Calculations on electrons trapped by the film itself in O0.6La0.2Al0.2 glass (mean over sites) with hybrid DFT (HSE06) (remark: this method failed its lab check; a learned potential made the glass) yield an E(0/-) - E_VBM of 4.81 eV, an E_CBM - E(0/-) of 0.45 eV, an E(0/2-) - E_VBM of 4.96 eV and an E_CBM - E(0/2-) of 0.31 eV.